{"compound": "orthorhombic SrSnO2", "space_group": "#59", "method": "r²SCAN+rVV10", "total spin moment [μB/formula unit]": 0.00}
{"compound": "orthorhombic CaAg6Al6", "space_group": "#71", "method": "r²SCAN", "total spin moment [μB/formula unit]": 0.00}
{"compound": "orthorhombic RbFeBr3", "space_group": "#72", "method": "r²SCAN", "total spin moment [μB/formula unit]": 0.00}
{"compound": "monoclinic Mg4In14Sb17", "space_group": "#8", "method": "r²SCAN+rVV10", "total spin moment [μB/formula unit]": 0.00}
{"compound": "trigonal CrMnFe", "space_group": "#156", "method": "r²SCAN", "total spin moment [μB/formula unit]": 3.67}
{"compound": "tetragonal MnFe11Pt4Pd2Ni2", "space_group": "#107", "method": "PBEsol", "remark": "another spin order may be lower", "total spin moment [μB/formula unit]": 33.73}
{"compound": "hexagonal CsAlF4", "space_group": "#189", "method": "r²SCAN+rVV10", "total spin moment [μB/formula unit]": 0.00}
{"compound": "hexagonal CuBeInS3", "space_group": "#169", "method": "r²SCAN", "total spin moment [μB/formula unit]": 0.00}
{"compound": "tetragonal ZrCo2P2", "space_group": "#139", "method": "optPBE-vdW", "remark": "other calculations of this phase find no net moment", "total spin moment [μB/formula unit]": 1.05}
{"compound": "tetragonal Fe2RuAl3", "space_group": "#123", "method": "HSEsol", "remark": "doubtful: it relaxed to a cell whose proportions differ from the given one's by over 8%; other calculations of this phase find no net moment", "total spin moment [μB/formula unit]": 4.90}
{"compound": "K2HfB6O12", "space_group": "R-3", "method": "r²SCAN", "total spin moment [μB/formula unit]": 0.00}
{"compound": "orthorhombic BaNiO2", "space_group": "#63", "method": "r²SCAN+U", "total spin moment [μB/formula unit]": 0.00}
{"compound": "monoclinic RuPt2Al4", "space_group": "#12", "method": "PBEsol", "total spin moment [μB/formula unit]": 0.28}
{"compound": "hexagonal Rb3Fe2ZnF9", "space_group": "#194", "method": "r²SCAN", "remark": "another spin order may be lower", "total spin moment [μB/formula unit]": 8.00}
{"compound": "orthorhombic MgCrB4", "space_group": "#71", "method": "r²SCAN", "total spin moment [μB/formula unit]": 0.00}
{"compound": "A15 Nb3Sb", "method": "r²SCAN", "total spin moment [μB/formula unit]": 0.00}